Computed values

DFT (r2SCAN) gives Ca3AlSi3 in C2/m a cell volume per atom of 22.6 Å^3/atom. DFT (r2SCAN) predicts that Al₄Au₂Y in #62 has a cell volume per atom of 18.2 Å^3/atom. r2SCAN+rVV10 gives AcTlNa₂Br₆ in #146 a cell volume per atom of 34.2 Å^3/atom. DFT (r2SCAN) predicts that Al₅CuPdLa in #44 has a cell volume per atom of 18.1 Å^3/atom. DFT-PBEsol gives HgAg₂SiS₄ in #31 ((001) in-plane biaxial strain of -1.5%) a cell volume per atom of 21.4 Å^3/atom. DFT (r2SCAN) predicts that Hf2Se in P63/mmc has a cell volume per atom of 20.9 Å^3/atom. r2SCAN+U+rVV10 predicts that ScNiRbCl₆ in #149 has a cell volume per atom of 28.1 Å^3/atom. DFT-PBEsol predicts that Zn₄SSe₃ in #215 has a cell volume per atom of 21.6 Å^3/atom.